First-principles data

- CdHg3SeTe3 (Amm2), neutral Se self-interstitial, 32-atom cell, chemical potentials of the pure elements: PET-OMAD-S (machine-learned potential) energy of formation 0.91 eV